DFT results

r²SCAN + SOC run on Ag2Te4O11 (P-1), positive charge carriers (holes) (remark: The holes are so heavy that they may hop rather than move in bands, which the calculation assumes) finished: maximum PF/τ at 300 K = 4.6 ×10¹⁰ W/(m K² s), maximum PF/τ at 600 K = 4.3 ×10¹⁰ W/(m K² s), maximum PF/τ at 900 K = 4.3 ×10¹⁰ W/(m K² s)
r²SCAN + SOC run on silver tetrafluoroaurate (I4/mcm), positive charge carriers (holes) (remark: The undoped crystal's own electrons and holes change the coefficient by 10 μV/K or more up to 10¹⁹ per cm³ at 900 K, and the second set's often at heavier doping and lower temperature too. Those values hang on the gap, and on giving electrons and holes the same relaxation time. r2SCAN usually makes a gap too narrow. HSE06 gives these bands a gap of 2.66 eV; The holes are so heavy that they may hop rather than move in bands, which the calculation assumes) finished: maximum PF/τ at 300 K = 12 ×10¹⁰ W/(m K² s), maximum PF/τ at 600 K = 14 ×10¹⁰ W/(m K² s), maximum PF/τ at 900 K = 14 ×10¹⁰ W/(m K² s)
HSE06 + SOC run on PtLi8O6 (R-3), positive charge carriers (holes) (remark: The holes are so heavy that they may hop rather than move in bands, which the calculation assumes) finished: maximum PF/τ at 300 K = 14 ×10¹⁰ W/(m K² s), maximum PF/τ at 600 K = 12 ×10¹⁰ W/(m K² s), maximum PF/τ at 900 K = 9.3 ×10¹⁰ W/(m K² s)
HSE06 + SOC run on PdPb2Br6 (P21/c), positive charge carriers (holes) finished: maximum PF/τ at 300 K = 7.2 ×10¹⁰ W/(m K² s), maximum PF/τ at 600 K = 9.5 ×10¹⁰ W/(m K² s), maximum PF/τ at 900 K = 10 ×10¹⁰ W/(m K² s)
r²SCAN + SOC run on γ-palladium(II) chloride, positive charge carriers (holes) (remark: The undoped crystal's own electrons and holes change the coefficient by 10 μV/K or more up to 10¹⁸ per cm³ at 600 K and up to 10¹⁹ at 900 K, and the second set's often at heavier doping and lower temperature too. Those values, of which some even have their sign reversed, hang on the gap, and on giving electrons and holes the same relaxation time. r2SCAN usually makes a gap too narrow. HSE06 gives these bands a gap of 2.08 eV) finished: maximum PF/τ at 300 K with a Seebeck coefficient of at least 100 μV/K in magnitude = 6.9 ×10¹⁰ W/(m K² s)
HSE06 + SOC run on La2Ru3Ge5 (Ibam), electrons finished: maximum PF/τ at 300 K = 9.1 ×10¹⁰ W/(m K² s), maximum PF/τ at 600 K = 7.0 ×10¹⁰ W/(m K² s), maximum PF/τ at 900 K = 3.1 ×10¹⁰ W/(m K² s)
r²SCAN + SOC run on WZnN2 (P63mc), conduction-band electrons (remark: The undoped crystal's own electrons and holes change the coefficient by 10 μV/K or more up to 10²⁰ per cm³ at 300 K, up to 10²⁰ at 600 K and up to 10²⁰ at 900 K, and the second set's often at heavier doping and lower temperature too. Those values hang on the overlap, and on giving electrons and holes the same relaxation time. r2SCAN can close a real gap. HSE06 gives these bands a gap of 0.35 eV) finished: maximum PF/τ at 300 K with a Seebeck coefficient of at least 100 μV/K in magnitude = 15 ×10¹⁰ W/(m K² s)
HSE06 run on PdNdAs (P63/mmc), positive charge carriers (holes) finished: maximum PF/τ at 300 K = 1.5 ×10¹⁰ W/(m K² s), maximum PF/τ at 600 K = 4.4 ×10¹⁰ W/(m K² s), maximum PF/τ at 900 K = 7.2 ×10¹⁰ W/(m K² s)
r²SCAN + SOC run on SrYAgTe2Se (Cmcm), holes (remark: The undoped crystal's own electrons and holes change the coefficient by 10 μV/K or more up to 10¹⁸ per cm³ at 900 K, and the second set's often at heavier doping and lower temperature too. Those values hang on the gap, and on giving electrons and holes the same relaxation time. r2SCAN usually makes a gap too narrow. HSE06 gives these bands a gap of 1.37 eV) finished: maximum PF/τ at 300 K with a Seebeck coefficient of at least 100 μV/K in magnitude = 4.9 ×10¹⁰ W/(m K² s)
HSE06 + SOC run on AgAlSiO4 (I-4), holes (remark: The holes are so heavy that they may hop rather than move in bands, which the calculation assumes) finished: maximum PF/τ at 300 K = 21 ×10¹⁰ W/(m K² s), maximum PF/τ at 600 K = 23 ×10¹⁰ W/(m K² s), maximum PF/τ at 900 K = 20 ×10¹⁰ W/(m K² s)
HSE06 + SOC run on rhombohedral Bi2Se3 (R-3m), electrons finished: maximum PF/τ at 300 K = 1.7 ×10¹⁰ W/(m K² s), maximum PF/τ at 600 K = 5.8 ×10¹⁰ W/(m K² s), maximum PF/τ at 900 K = 11 ×10¹⁰ W/(m K² s)
HSE06 + SOC run on Al5AgTe8 (P-42m), positive charge carriers (holes) finished: maximum PF/τ at 300 K = 20 ×10¹⁰ W/(m K² s), maximum PF/τ at 600 K = 43 ×10¹⁰ W/(m K² s), maximum PF/τ at 900 K = 58 ×10¹⁰ W/(m K² s)
r²SCAN + SOC run on Al4C2SeS (I-4), conduction-band electrons finished: maximum PF/τ at 300 K = 3.1 ×10¹⁰ W/(m K² s), maximum PF/τ at 600 K = 11 ×10¹⁰ W/(m K² s), maximum PF/τ at 900 K = 23 ×10¹⁰ W/(m K² s)
HSE06 + SOC run on thiogallate-type cadmium aluminum selenide, positive charge carriers (holes) finished: maximum PF/τ at 300 K = 18 ×10¹⁰ W/(m K² s), maximum PF/τ at 600 K = 36 ×10¹⁰ W/(m K² s), maximum PF/τ at 900 K = 44 ×10¹⁰ W/(m K² s)
HSE06 + SOC run on SnCaN2 (R-3m), positive charge carriers (holes) finished: maximum PF/τ at 300 K = 52 ×10¹⁰ W/(m K² s), maximum PF/τ at 600 K = 120 ×10¹⁰ W/(m K² s), maximum PF/τ at 900 K = 150 ×10¹⁰ W/(m K² s)
HSE06 + SOC run on Rb2NaRhF6 (Fm-3m), electrons finished: maximum PF/τ at 300 K = 14 ×10¹⁰ W/(m K² s), maximum PF/τ at 600 K = 23 ×10¹⁰ W/(m K² s), maximum PF/τ at 900 K = 24 ×10¹⁰ W/(m K² s)
r²SCAN + SOC run on Ca2BaTe3 (P-3m1), conduction-band electrons finished: maximum PF/τ at 300 K = 10 ×10¹⁰ W/(m K² s), maximum PF/τ at 600 K = 28 ×10¹⁰ W/(m K² s), maximum PF/τ at 900 K = 48 ×10¹⁰ W/(m K² s)
HSE06 + SOC run on 1T-hafnium disulfide, conduction-band electrons finished: maximum PF/τ at 300 K = 31 ×10¹⁰ W/(m K² s), maximum PF/τ at 600 K = 79 ×10¹⁰ W/(m K² s), maximum PF/τ at 900 K = 120 ×10¹⁰ W/(m K² s)
r²SCAN + SOC run on wurtz-stannite CdCu2SiS4, conduction-band electrons finished: maximum PF/τ at 900 K with a Seebeck coefficient of at least 100 μV/K in magnitude = 9.9 ×10¹⁰ W/(m K² s)
HSE06 run on ErLiO2 (I41/amd), positive charge carriers (holes) finished: maximum PF/τ at 300 K = 76 ×10¹⁰ W/(m K² s), maximum PF/τ at 600 K = 130 ×10¹⁰ W/(m K² s), maximum PF/τ at 900 K = 150 ×10¹⁰ W/(m K² s)
HSE06 + SOC run on CuAu-ordered CuInTe2 (P-4m2), electrons finished: maximum PF/τ at 900 K with a Seebeck coefficient of at least 100 μV/K in magnitude = 24 ×10¹⁰ W/(m K² s)
r²SCAN + SOC run on CaScO4B (Pnma), positive charge carriers (holes) finished: maximum PF/τ at 300 K = 6.8 ×10¹⁰ W/(m K² s), maximum PF/τ at 600 K = 11 ×10¹⁰ W/(m K² s), maximum PF/τ at 900 K = 14 ×10¹⁰ W/(m K² s)
r²SCAN + SOC run on NaClO4·2H2O (P-1), positive charge carriers (holes) (remark: The holes are so heavy that they may hop rather than move in bands, which the calculation assumes) finished: maximum PF/τ at 300 K = 4.4 ×10¹⁰ W/(m K² s), maximum PF/τ at 600 K = 3.9 ×10¹⁰ W/(m K² s), maximum PF/τ at 900 K = 3.2 ×10¹⁰ W/(m K² s)
r²SCAN + SOC run on Sb2Se3 (C2/m), holes (remark: The undoped crystal's own electrons and holes change the coefficient by 10 μV/K or more up to 10¹⁸ per cm³ at 600 K and up to 10¹⁹ at 900 K, and the second set's often at heavier doping and lower temperature too. Those values, of which some even have their sign reversed, hang on the gap, and on giving electrons and holes the same relaxation time. r2SCAN usually makes a gap too narrow. HSE06 gives these bands a gap of 0.75 eV) finished: maximum PF/τ at 300 K with a Seebeck coefficient of at least 100 μV/K in magnitude = 16 ×10¹⁰ W/(m K² s)